| Crystal | Symmetry | System | Functional | Result |
|---|---|---|---|---|
| NiRu3Sb8 | P2/m | 99Ru Mössbauer spectrum | r²SCAN | ⟨δ⟩ relative to Ru metal -0.56 mm/s |
| orthorhombic indium tungsten oxide (In$_2$WO$_6$) | Pnnm | - | r²SCAN | occupation n_2p per O atom 4.9; centroid of the occupied O 2p PDOS (E$_{VBM}$ = 0) -2.05 eV |